HSE06 hybrid DFT predicts that NiCu3In2 (space group P-3m1, #164) has a volume of the unit cell of 87.96 Å³, a number of atoms in the cell of 6 and a volume per atom of 14.66 Å³.